DFT results

ZrNb5 (Cmmm, orthorhombic) / r2SCAN meta-GGA / average Bader volume of Zr 16.4 Å3 / average Bader volume of Nb 19.3 Å3
Y3Co6Ge5 (Pmmn, orthorhombic) / r2SCAN meta-GGA / average Bader volume of Y 14.7 Å3 / average Bader volume of Co 14.1 Å3 / average Bader volume of Ge 19.0 Å3
CaAg2Bi2 (Cmcm) / r2SCAN+rVV10 / average Bader volume of Ca 14.8 Å3 / average Bader volume of Ag 20.2 Å3 / average Bader volume of Bi 34.7 Å3
C9H5ClN2OS (P-1, triclinic) / r2SCAN+rVV10 / average Bader volume of C 9.3 Å3 / average Bader volume of H 5.9 Å3 / average Bader volume of O 14.3 Å3 / average Bader volume of N 19.1 Å3 / average Bader volume of S 24.7 Å3 / average Bader volume of Cl 29.6 Å3
TiNb2V (P4/mmm, tetragonal) / r2SCAN meta-GGA / average Bader volume of Ti 12.6 Å3 / average Bader volume of Nb 20.5 Å3 / average Bader volume of V 14.0 Å3
LiBa3PtO6 (R-3c) / r2SCAN meta-GGA / average Bader volume of Li 3.6 Å3 / average Bader volume of Ba 22.9 Å3 / average Bader volume of Pt 11.6 Å3 / average Bader volume of O 14.4 Å3
La2SnTe (C2/c) / r2SCAN+rVV10 / average Bader volume of La 25.1 Å3 / average Bader volume of Sn 45.3 Å3 / average Bader volume of Te 43.9 Å3
magnesite (magnesium carbonate) (R-3c, rhombohedral) / r2SCAN meta-GGA / average Bader volume of Mg 4.8 Å3 / average Bader volume of C 2.8 Å3 / average Bader volume of O 13.0 Å3
Ca2Mg3Zn3Ge3 (P-62m, hexagonal) / r2SCAN meta-GGA / average Bader volume of Ca 15.1 Å3 / average Bader volume of Mg 7.0 Å3 / average Bader volume of Zn 22.5 Å3 / average Bader volume of Ge 35.5 Å3
GdNiAl4Ge2 (R-3m, rhombohedral) / r2SCAN meta-GGA / average Bader volume of Gd 18.4 Å3 / average Bader volume of Ni 30.6 Å3 / average Bader volume of Al 8.6 Å3 / average Bader volume of Ge 32.7 Å3
Mg2NiO3 (P-3m1, trigonal) / r2SCAN+U / average Bader volume of Mg 4.4 Å3 / average Bader volume of Ni 8.5 Å3 / average Bader volume of O 12.7 Å3
K3YPu2Te6 (C2/m, monoclinic) / r2SCAN+rVV10 / average Bader volume of K 22.3 Å3 / average Bader volume of Y 16.7 Å3 / average Bader volume of Pu 23.5 Å3 / average Bader volume of Te 50.3 Å3